First-principles data

compound & space group & method & fall of the electrons' velocity between the field of its maximum and twice that field [%] & maximum drift velocity of electrons [10⁷ cm/s] & field at which electrons reach 90% of their maximum velocity [kV/cm] & electron mobility along the field by Monte Carlo [cm²/(V s)] & mean energy of electrons at 100 kV/cm [eV] & mean velocity of electrons over their first 50 nm at 100 kV/cm [10⁷ cm/s] \\
\hline
MgCd2Te3 & Cc & ensemble Monte Carlo (on r²SCAN's valleys corrected by HSE06) & 33 & 1.44 & 18 & 760 & 0.918 & 3.27 \\